Computed values

formula & symmetry & functional & remark & result \\
\hline
KSr2Ni2O6 & P-1 & r2SCANh & - & conventional cell volume 281.8 Å³; number of formula units Z 2 \\
SrZnSi & P63/mmc & r2SCAN & - & conventional cell volume 286.8 Å³; number of formula units Z 4 \\
tetragonal tantalum tetratelluride & P4/mcc, No. 124 & PET-MAD-S 1.6 (machine-learned potential) & - & conventional cell volume (Z = 2) 302.9 Å³ \\
Mn4As2Se & Cmcm & r2SCAN & - & conventional cell volume (28 atoms) 626.1 Å³; volume per atom 22.36 Å³ \\
cubic Ba2 Cr1 Nb1 O6 & Fm$\bar{3}$m, No. 225 & PBEsol & not the ground state & conventional cell volume 509.5 Å³; number of atoms in the cell 40 \\
Nb4Al3 & P6/mmm & HSE12 & - & conventional cell volume (7 atoms) 114.9 Å³ \\
Sr3ZrTi2O9 & P-3m1 & PBEsol & - & conventional cell volume 188.3 Å³; number of atoms in the cell 15 \\
In2GeF4 & I4/mmm & rVV10 & - & conventional cell volume (14 atoms) 251.1 Å³ \\
hexagonal barium titanium oxide & P6$_{3}$/mmc, No. 194 & r2SCAN & - & conventional cell volume 146.9 Å³; number of atoms in the cell 10 \\
Li2BiNbO6 & R-3 & CHGNet 0.3.0 (machine-learned potential) & - & conventional cell volume (hexagonal axes) 354.8 Å³; number of formula units Z 3; volume per atom 11.83 Å³ \\
BaZrAs2 & R3m & r2SCAN+rVV10 & - & conventional cell volume (hexagonal axes) 321.2 Å³; number of atoms in the cell 12 \\
hexagonal C2 S1 V4 Zn1 & P$\bar{6}$m2, No. 187 & r2SCAN+SOC & - & conventional cell volume 92.24 Å³; number of formula units Z 1 \\
monoclinic Ge2 Mg1 O8 Sr3 & C2/c, No. 15 & r2SCAN & - & conventional cell volume (56 atoms) 758.8 Å³ \\
TlPb & R-3m & PBE & - & conventional cell volume (hexagonal axes, Z = 3) 189.1 Å³; volume per atom 31.51 Å³ \\
hexagonal cobalt monoboride & P6$_{3}$/mmc, No. 194 & r2SCAN & - & conventional cell volume (Z = 2) 32.05 Å³ \\
Ba3YPtRuO9 & C2/m & r2SCAN & - & conventional cell volume (60 atoms) 888.0 Å³; volume per atom 14.80 Å³ \\